Calculations on tetragonal BaNO3Re [P41] with HSE yield a unit cell volume (24 atoms) of 412.1 Å³.
With GGA-PBEsol, we obtain for Hf3ZrNi4Sn4 [P-43m] a unit cell volume of 220.7 Å³ and a number of formula units Z of 1.
Calculations on cubic HNa [Fm-3m] with PBE+D3(BJ) yield a unit cell volume of 105.4 Å³ and a number of atoms in the cell of 8.
Calculations on monoclinic GaInN4SnZn [Pm] with PET-OMat-S (machine-learned potential) yield a unit cell volume (8 atoms) of 111.5 Å³.
Calculations on orthorhombic Se4SnTa2 [Imm2] with r²SCAN yield a unit cell volume of 335.7 Å³ and a number of formula units Z of 2.
Calculations on monoclinic Nb2ReV [P2/m] with MACE-MPA-0 (machine-learned potential) yield a unit cell volume of 64.53 Å³ and a number of formula units Z of 1.
With r2SCAN+rVV10+SOC, we obtain for orthorhombic InSc2Zn [Cmcm] a unit cell volume of 323.4 Å³ and a number of formula units Z of 4.
With r²SCAN, we obtain for monoclinic C4Gd [C2/m] a unit cell volume of 231.8 Å³ and a number of formula units Z of 4.